DFT results

| Compound | Space group | Theory | Remark | Result |
|---|---|---|---|---|
| Rb3HgPd2F9 | No. 164 | HSE06 hybrid DFT | - | calculated energy band gap 3.23 eV |
| Ba3PrInS6 | No. 167 | HSE06 hybrid DFT | 4f levels left out | calculated Eg (direct) 3.41 eV |